DFT results

tungsten digermanide (#139)
functional: PET-MAD-S 1.6 (machine-learned potential)
volume of the unit cell (6 atoms): 90.12 Å³